Calculated properties

AuSn2As (R-3m) | r2SCAN | energy above hull 21 meV/atom | cohesive energy 3.29 eV/atom | states at Fermi level 0.30 per eV per atom | unenhanced Sommerfeld coefficient 2.80 mJ/(mol K²) | density 9.04 g/cm³ | formation energy with spin-orbit coupling -0.078 eV/atom
Ac2PtZn3 (Pmm2) | r2SCAN | energy above hull 8 meV/atom | cohesive energy 3.50 eV/atom | states at Fermi level 0.66 per eV per atom | unenhanced Sommerfeld coefficient 9.30 mJ/(mol K²) | density 9.46 g/cm³ | formation energy with spin-orbit coupling -0.639 eV/atom
Al16Pt3Sc4 (No. 123) | r2SCAN | energy above hull 68 meV/atom | cohesive energy 4.60 eV/atom | states at Fermi level 0.20 per eV per atom | unenhanced Sommerfeld coefficient 10.8 mJ/(mol K²) | density 4.99 g/cm³ | formation energy with spin-orbit coupling -0.661 eV/atom
GdSi (No. 62) | r2SCAN | energy above hull 13 meV/atom | cohesive energy 5.18 eV/atom | states at Fermi level 0.32 per eV per atom | unenhanced Sommerfeld coefficient 1.48 mJ/(mol K²) | density 6.89 g/cm³ [measured: density = 6.976 g/cm³ (X-ray)]
Cu2SrBSe4 (No. 121) | r2SCAN | energy above hull 43 meV/atom | cohesive energy 3.96 eV/atom | states at Fermi level 0.52 per eV per atom | unenhanced Sommerfeld coefficient 9.76 mJ/(mol K²) | density 5.52 g/cm³
La8PtAg2 (C2/m) | r2SCAN | energy above hull 35 meV/atom | cohesive energy 4.22 eV/atom | states at Fermi level 0.81 per eV per atom | unenhanced Sommerfeld coefficient 21.0 mJ/(mol K²) | density 7.36 g/cm³ | formation energy with spin-orbit coupling -0.315 eV/atom
SrSi6 (No. 63) | r2SCAN | energy above hull 105 meV/atom | cohesive energy 4.33 eV/atom | states at Fermi level 0.26 per eV per atom | unenhanced Sommerfeld coefficient 4.20 mJ/(mol K²) | density 3.15 g/cm³
Mg4NbPd5 (P4/mmm) | r2SCAN | energy above hull 27 meV/atom | cohesive energy 3.99 eV/atom | states at Fermi level 0.36 per eV per atom | unenhanced Sommerfeld coefficient 8.4 mJ/(mol K²) | density 7.63 g/cm³